Computed values

When In₃GaN₂As₂ [Amm2] is calculated with PBEsol, the enthalpy of formation is 0.07 eV atom⁻¹.
We ran r2SCAN+rVV10 on BaGe2Br6 [C2/m] and found that its enthalpy of formation is -1.34 eV atom⁻¹.